Computed values

According to r²SCAN, tetragonal NpOS in P4/nmm, tetragonal has a mass density of 9.65 g/cm^3, an energy relative to competing phases of -72 meV per atom, a cohesive energy (E_coh) of 6.23 eV atom⁻¹ and a N(E_F) of 0.05 per eV per atom. As measured, NpOS (P4/nmm) has a density of 9.71 g/cm³ (tetragonal).